Simulation summary

At the DFT (PBEsol) level, tetragonal W3Nb in No. 123 shows a frequency of the lowest Γ-point optical mode (negative values denote imaginary frequencies) of 151.1 cm^-1, a mean linear expansion coefficient α at 300 K of 4.527 10⁻⁶/K, an overall Grueneisen parameter (T = 300 K) of 1.601, a C_p(300 K) of 95.64 J/(mol K) and an absolute entropy at 298.15 K of 126.60 J/(mol K).
At the DFT (r2SCAN) level, tetragonal Al2Au2Zr in No. 129 shows an E_hull of 53 meV atom⁻¹, a cohesive energy per atom of 4.49 eV atom⁻¹, a density of states at the Fermi level of 0.37 per eV per atom, a Sommerfeld constant without mass enhancement of 4.35 mJ/(mol K²), a density ρ of 9.87 g/cm³ and an E_form (SOC) of -0.584 eV atom⁻¹.
According to DFT (r2SCAN), AuSn4 with 1/4 substitution of Au atoms by Pd and 5/16 substitution of Sn atoms by Sb (remark: it fails the test of stability) has a relative formation volume of -0.69 %, a heat of formation (ΔH_form) of -0.0874 eV/atom and an energy above competing phases of 0.0645 eV/atom.
At the PET-OMAD-S (machine-learned potential) level, hexagonal Hf2YB6 in No. 191 shows a frequency of the lowest Γ-point optical mode (negative values denote imaginary frequencies) of 148.4 cm^-1, a mean linear expansion coefficient α at 300 K of 6.283 10⁻⁶/K, an overall Grueneisen parameter (T = 300 K) of 1.428, a C_p(300 K) of 154.26 J/(mol K) and an absolute entropy at 298.15 K of 133.92 J/(mol K).
At the DFT (r2SCAN) level, tetragonal PdNiCaP2 in No. 119 shows an E_hull of 49 meV atom⁻¹, a cohesive energy per atom of 4.40 eV atom⁻¹, a density of states at the Fermi level of 0.41 per eV per atom, a Sommerfeld constant without mass enhancement of 4.85 mJ/(mol K²) and a density ρ of 5.75 g/cm³.
According to PBEsol+DMFT, orthorhombic MoV3Si2 in No. 42 (constrained to the Ta3MoSi2 lattice) has an electronic specific-heat coefficient γ of 30.516 mJ/(mol K²).
According to PBEsol+DMFT, trigonal Ni7Co2 in No. 162 has an electronic specific-heat coefficient γ of 170.55 mJ/(mol K²).
According to DFT (r2SCAN), Ac3Cu2CmO8 in P4mm has an E_hull of 33 meV atom⁻¹, a cohesive energy per atom of 5.98 eV atom⁻¹, a density of states at the Fermi level of 0.25 per eV per atom, a Sommerfeld constant without mass enhancement of 0.71 ×10⁻⁴ k_B/K per atom, a density ρ of 9.31 g/cm³ and a total moment μ_tot of 0.00 μB per formula unit.